PBEsol predicts that CaCo2SiSb (No. 107) (-1.2% biaxial strain in the (001) plane) has a frequency of the lowest Γ-point optical mode (negative values denote imaginary frequencies) of 152.0 cm⁻¹.

PET-MAD-S 1.6 (machine-learned potential) gives In3GaP2As2 (No. 38) a V/N of 25.7 Å^3/atom.

PBEsol+D3 predicts that Cd5SeTe4 (No. 119) (remark: doubtful: it includes the strain energy of another functional's geometry) has an E_form of -0.32 eV per atom.

r2SCAN gives NbPt6In (P4/mmm) an unscreened Drude plasma energy of 1.96 eV, a minimum unscreened plasma energy over polarizations of 1.85 eV, a lowest plasmon frequency of 23.87 eV, a solar energy absorption of an opaque layer of 39 %, a visible light transmission (VLT) through a 10 nm film of 10 % and a hyperbolic spectral bandwidth Δ(ħω) of 0.00 eV.